DFT results

With r2SCAN + spin-orbit coupling, we obtain for Rb2OsF8 (Imm2, no. 44) a spin-orbit-induced spin splitting in the valence band of 4 meV, a conduction band spin-splitting energy of 13 meV and a k-linear conduction-band spin-splitting coefficient of 0.08 eV Å.